Calculated properties

compound & space group & system & functional & remark & result & experiment \\
\hline
cubic silicon(100)/tetragonal magnesium silicon arsenide (001) heterostructure, coincidence cell 3 & - & - & r²SCAN+rVV10 with HSE06 band edges & this method missed its lab check & VBM of Si relative to MgSiAs$_2$ 0.50 eV; CBM of Si relative to MgSiAs$_2$ -0.14 eV & - \\
Co1 Rh2 & P$\bar{3}$m1 & (10$\bar{1}$0) face, 6.8 Å film & PBEsol & - & magnetic moment 0.7 Bohr magnetons per atom & - \\
Bi1 Br6 Cs2 In1 & P2$_1$/c & - & r²SCAN+rVV10 shifted to the HSE06 gap & - & index of refraction along a at a wavelength of 589 nm 2.57; refractive index for 589 nm light polarised parallel to the b-axis 2.70; refractive index n for 589 nm light polarised normal to (001) 2.88 & - \\
O1 V1 & Pmmn & at 600 K & r²SCAN+U & - & lattice contribution to the thermal conductivity parallel to a 31 W/m-K; κ$_{ph}$ ∥ b 25 W/m-K; lattice thermal conductivity κ$_l$ in the c direction 23 W/m-K & - \\
rhombohedral rubidium iodate (11$\bar{2}$0)/tetragonal copper gallium sulfide (110) heterostructure & - & - & r²SCAN+rVV10 with HSE06 band edges & - & VBM of RbIO$_3$ relative to CuGaS$_2$ -2.14 eV; CBM of RbIO$_3$ relative to CuGaS$_2$ -0.736 eV & - \\
Br1 H3 K2 Pd1 & Amm2 & - & HSE06 & - & a 3.960 angstrom; b-axis length 9.450 angstrom; c lattice constant 7.448 angstrom; crystal density 3.188 g cm⁻³; avg. NN distance r$_{NN}$ 2.080 angstrom; average distance between each Br atom and its closest neighbour 2.591 angstrom & - \\
Sc11Pt4In9 & Cmmm & - & r2SCAN & - & μ_0M_s 0.016 T; spin polarization ratio at the Fermi level 1 % & - \\
ZrTiAs & I4/mmm & - & r2SCAN & - & a-axis thermal pressure coefficient at room temperature 3.6 MPa/K; compressive thermal stress along b per unit temperature rise in a fixed cell at room temperature 3.6 MPa/K; temperature derivative of thermal pressure in the c direction at room temperature 2.8 MPa/K & - \\
Rh2 Sr4 Zn3 & C2/m & - & r2SCAN & - & 4d orbital population per Rh atom (occupied states) 9.0; E$_F$-referenced center of mass of the occupied Rh 4d partial DOS -1.96 eV; 3d orbital population per Zn atom (occupied states) 10; E$_F$-referenced center of mass of the occupied Zn 3d partial DOS -7.15 eV & - \\
X1-Tm$_2$SiO$_5$ & - & helium in an interstitial position (He$_\text{i}$) & the study of a defect (r²SCAN, against HSE06's band edges) & - & E$_{form}$ (mid-gap Fermi level, growth conditions favoring the defect) 1.16 eV; interstitial E$_f$ at E$_F$ = E$_g$/2 (elemental chemical potential) 1.16 eV & - \\
Mg2 N6 Nb3 U1 & C2/m & - & r2SCAN & - & enthalpy of formation -1.4 eV per atom & - \\
ruthenium/germanium(110) stack & - & - & r²SCAN with HSE06 band edges & - & n-type SBH 0.38 eV; p-type SBH 0.27 eV & Ru on Ge: Schottky barrier for electrons 0.38 eV (300 K, n-type) \\